Task: estimate the r2SCAN result for monoclinic Ag<sub>6</sub>Se<sub>2</sub>S (C2/c).
Answer: unit cell volume 862.6 Å³ and number of formula units Z 4

Task: estimate the PBE result for trigonal GaInAs<sub>2</sub> (P3m1).
Answer: volume of the unit cell 106.8 Å³ and number of atoms in the cell 4

Q: What does r2SCAN give for tetragonal SnPbNi<sub>4</sub> (I4/mmm)?
A: The conventional cell volume (Z = 4) is 375.8 Å³.

Task: estimate the r2SCAN result for trigonal Cd<sub>6</sub>Cs<sub>3</sub>Rb<sub>3</sub>AsP<sub>5</sub> (P31m).
Answer: cell volume 572.7 Å³, number of atoms in the cell 18 and volume per atom 31.81 Å³

Task: estimate the r2SCAN result for rhombohedral NiCo<sub>2</sub>V (R-3m) (remark: doubtful).
Answer: volume of the conventional unit cell (hexagonal axes) 391.8 Å³ and number of atoms in the cell 36

Q: What does PBEsol give for monoclinic TaO<sub>5</sub>P (C2/c)?
A: The volume of the unit cell (28 atoms) is 362.0 Å³.

Q: What does PBE+D3(BJ) give for moncheite (PtTe<sub>2</sub>)?
A: The volume of the unit cell (3 atoms) is 72.26 Å³.

Task: estimate the r2SCAN+U result for tetragonal RhFeMgO<sub>4</sub> (P4<sub>1</sub>22).
Answer: unit-cell volume (Z = 4) 306.3 Å³ and volume per atom 10.94 Å³